{"formula": "cubic Laves phase lanthanum dialuminide", "sg": "#227", "case": "dilute limit of Sn doping", "xc": "DFT-r2SCAN", "remark": "it replaces Al", "heat of solution at saturation [eV]": 0.39, "change of volume [Å³ per solute atom]": 8.4}
{"formula": "film of orthorhombic Fe3C (110) on rhombohedral KYS2 (10-14)", "xc": "r2SCAN+rVV10 with HSE06 band edges", "remark": "this method failed a lab check: a barrier's change between two metals on one substrate", "electron barrier [eV]": 0.995, "hole barrier [eV]": 2.26}
{"formula": "Sr2Nb5O9", "sg": "#123", "xc": "DFT-r2SCAN", "resistivity times mean free path along worst axis [×10⁻¹⁶ Ω m²]": 141}
{"formula": "Mg6CdZnO8", "sg": "#123", "xc": "DFT-r2SCAN", "static permittivity": 14.5}
{"formula": "Bi6ZnO8(SO4)2(20-1) surface", "sg": "#5", "case": "Bi termination above Bi and O, from the bulk band edges", "xc": "DFT-HSE06", "surface ionization energy [eV]": 5.03}
{"formula": "Bi2CuTiO6", "sg": "#14", "xc": "DFT-r2SCAN", "distance to the next valence band of its spin [eV]": 0.14}
{"formula": "K2BaCdBr6", "sg": "#146", "xc": "r2SCAN+rVV10", "energy above hull [meV/atom]": 82, "cohesive energy [eV/atom]": 3.23, "density [g/cm³]": 3.67}
{"formula": "TlYS2", "sg": "#166", "xc": "r2SCAN + spin-orbit coupling", "undoped conductivity over relaxation time (a, 900 K) [×10¹⁸ per Ω m s]": 0.00024, "undoped conductivity over relaxation time (c, 900 K) [×10¹⁸ per Ω m s]": 0.00053}